Ca4P2O [I4/mmm] was studied in r2SCAN+rVV10, where its crystal density equals 2.64 g/cm³, its ΔE vs. competing phases equals -42 meV/atom and its cohesive energy of the solid equals 4.62 eV/atom.

fluorite-type SrCl2 [Fm-3m] was studied in DFT-r2SCAN, where its formation energy from the elements equals -2.85 eV/atom. When SrCl2 (Fm-3m) is measured, the formation enthalpy is -829 kJ/mol (298 K).

M-YNbO₄ was studied in DFT-r2SCAN, where its largest principal effective mass of holes equals 7.11 m_0, its splitting between the top two valence bands at the VBM equals 0.32 eV, its closest approach in energy of the next band to the lowest conduction band in the vicinity of the CBM equals 0.00 eV, its minimum energy spacing between the highest and second-highest valence bands near the band edge equals 0.10 eV and its Nv*K* (electrons) equals 2.7.

ScCuS₂ [P3m1, #156] (uniaxial strain ∥ [0001]: -0.8%) was studied in DFT-PBEsol, where its effective mass of electrons equals 0.68 m_0.